First-principles data

FeZn [P4/nmm] / r2SCAN / largest atom-resolved magnetic moment: 2.75 μB / magnetization: 0.00 T / spin polarization ratio at the Fermi energy (absolute value): 0.00 % / magnetic energy difference ΔE = E_other − EFM (lowest-energy other order): -54 meV per magnetic atom
CsKNa2Te2 [Pmma] / MACE-MPA-0 (machine-learned potential) / energy relative to the ordered P4mm structure: -1.299 meV atom⁻¹
beta-HfMo2O8 [C2/c], (11-1) surface, ending in 2 O over O / r2SCAN / γ_surf: 0.6 J/m^2
Sc3ZnN [Imma] / r2SCAN / distance between the nearest scandium and nitrogen atoms: 2.20 Å / distance between the nearest scandium and zinc atoms: 2.77 Å
BaSr2Zn4 [Immm] / PET-OMat-S (machine-learned potential) / bulk elastic modulus: 25 GPa
HfTiO4 [I-4m2] / r2SCAN (remark: has imaginary modes; without LO-TO splitting) / highest optical phonon frequency at Γ: 684 cm⁻¹
LiAlMo2O8 [P-1] / r2SCAN + spin-orbit coupling / spin-orbit-induced spin splitting in the valence band: 0.00 meV / valence-band linear Rashba/Dresselhaus spin-splitting coefficient: 0.00 eV Å / conduction-band spin splitting Δc: 0.00 meV / SOC-induced spin-splitting parameter α (conduction band): 0.00 eV Å
Hg2MgS3 [Imm2] / r2SCAN and r2SCAN+rVV10 (remark: signs depend on the cell's orientation) / linear electro-optic coefficient r51: 10.8 pm/V / linear electro-optic coefficient r13: 8.78 pm/V / linear electro-optic coefficient r42: -7.94 pm/V / linear electro-optic coefficient r23: -7.00 pm/V / linear electro-optic coefficient r33: -0.10 pm/V
Hf3OZn [Cmcm] / r2SCAN / G: 89.1 GPa / Young's modulus E: 226 GPa / Poisson's ratio ν: 0.27 / mass density: 12.7 g cm⁻³ / modulus of hydrostatic compression: 161 GPa / universal anisotropy index (5G_V/GR + KV/KR − 6): 0.50
Ca6Ge5N2 [Pmmn] / r2SCAN / n(Ge 4s) per atom summed over filled states: 1.5 / normalized first moment of the occupied Ge 4s projected density of states about EF: -8.45 eV / n(Ge 4p) per atom summed over filled states: 3.3 / normalized first moment of the occupied Ge 4p projected density of states about EF: -2.59 eV / n(N 2p) per atom summed over filled states: 4.6 / normalized first moment of the occupied N 2p projected density of states about EF: -3.20 eV
K2S4UY [P2/m] / r2SCAN+rVV10 / DOS at EF: 0.098 per eV per atom
Sr/Ca-doped SiO2 glass (12 cation % Sr and 8 cation % Ca) / r2SCAN+rVV10 (remark: a learned potential made the glass) / phonon heat capacity Cv(500 K) in the harmonic approximation: 0.862 J/(g K) / phonon heat capacity Cv(600 K) in the harmonic approximation: 0.913 J/(g K)
La3STe2 [C2/m] / r2SCAN+rVV10 / ratio of absorption cross-section to particle volume for a small sphere suspended in water at wavelengths of 400 to 700 nm: 20 μm²/μm³ / ratio of absorption cross-section to particle volume for a small sphere suspended in water at wavelengths of 700 to 1350 nm: 19 μm²/μm³
Ni2Ir [Immm] / r2SCAN / elastic stiffness C11: 449 GPa / elastic stiffness C12: 200 GPa / elastic stiffness C13: 127 GPa / elastic stiffness C22: 334 GPa / elastic stiffness C23: 186 GPa / elastic stiffness C33: 458 GPa
Ba2BiS6U [C2/m] / r2SCAN+rVV10 / calculated minimum direct band gap: 1.23 eV / calculated fundamental gap including spin–orbit effects: 0.90 eV
SeSnTe [C2/m], 300 K / r2SCAN+rVV10 / median vg of heat-carrying phonons along the direction of lowest κ: 0.95 km/s / median τ of heat-carrying phonons along the direction of lowest κ: 38 ps
Ag3NbTaW [Pm] / SG4 / D(E) averaged from about 0.2 eV below to about 0.2 eV above EF: 0.810 states/eV per atom
TiFeRuSi [F-43m], Fe vacancy, in the growth that favours it most / r2SCAN with HSE06 band edges (remark: further charges may be stable) / defect formation energy at the valence band maximum (q = -2): 1.71 eV
P42/mnm IrO2(110) on P-4m2 HgCdTe2(001) [zincblende (100)] / r2SCAN+rVV10 (remark: this method failed a lab check: work of separation) / interfacial work of separation: 1.27 J/m^2
La5Ru2 [C2/c] / r2SCAN / superconducting gap parameter Δ: 0.61 meV / superconducting gap spread: 19 % / London penetration depth λL: 140 nm / coherence length ξ: 41 nm / phonon-enhanced Sommerfeld coefficient: 28 mJ/(K² mol of formula units) / total density of states at EF (spin up + spin down): 0.91 per eV per atom
CdMgO2 [R3m], Al atom occupying a Mg lattice site (AlMg) / r2SCAN with HSE06 band edges / (+1/0) donor level above the valence band: 2.12 eV / donor ionization energy (+1/0): 0.06 eV
YScPd [Pnma], (001) surface, 16.6 Å film / MS1 / D(E) averaged from about 0.2 eV below to about 0.2 eV above EF: 1.175 states/eV per atom
Ca2Ge2Pd5 [P4/mmm] / r2SCAN / calcium 3d density of states at the Fermi energy per eV per calcium atom: 0.33 / palladium 4d density of states at the Fermi energy per eV per palladium atom: 0.26 / germanium 4s density of states at the Fermi energy per eV per germanium atom: 0.060 / germanium 4p density of states at the Fermi energy per eV per germanium atom: 0.64
Li2Na2O4Zr [C2/m], neutral native Li interstitial (Li_i), 27 atoms per supercell / HSE06 / calculated largest spacing between adjacent energy levels near the Fermi level: 3.752 eV / calculated gap between the highest occupied and lowest unoccupied levels: 0.427 eV / net spin magnetisation per cell: 1 μB / max. atomic spin moment ms: 0.046 μB
Ca2S4Zr [Pbam] / r2SCAN / G: 32.2 GPa / Young's modulus E: 82.5 GPa / Poisson's ratio ν: 0.28 / mass density: 3.11 g cm⁻³ / modulus of hydrostatic compression: 62.0 GPa / universal anisotropy index (5G_V/GR + KV/KR − 6): 0.46
CCuNS [Pbca] / LAK / ΔHf: 0.1 eV per atom
AuGe2LaMg [I-4m2] / r2SCAN / bulk elastic modulus: 82 GPa
Br3CrCs [C2/c] / r2SCAN+U+rVV10 / ΔE to next VB (same spin): 1.03 eV
AgAu2CaGa2 [P-3m1] / r2SCAN / electric field gradient (EFG) Vzz at calcium nuclei: -0.51 ×10²¹ V/m² / ηQ(Ca): 0.00 / abs(CQ) for Ca: 0.505 MHz / Ca NQR frequency ν_NQR (highest line): 0.108 MHz / electric field gradient (EFG) Vzz at silver nuclei: 2.81 ×10²¹ V/m² / ηQ(Ag): 0.00
(010) Ag5Ba2LaS6 surface [C2/m], terminated by Ag5Ba2LaS6 over Ag5Ba2LaS6, from the bulk band edges / r2SCAN / surface ionization potential (IP): 4.6 eV
glassy cobalt-iron-boron (64 at.% Co, 26 at.% Fe and 10 at.% B) / r2SCAN (remark: a learned potential made the glass; some cells are partly ordered) / phonon heat capacity Cv(500 K) in the harmonic approximation: 0.448 J/(g K) / phonon heat capacity Cv(600 K) in the harmonic approximation: 0.454 J/(g K)
(0001) As2C2CrTi3 surface [P3m1], terminated by a half-occupied layer of As over Ti / r2SCAN / work function Φ: 5.7 eV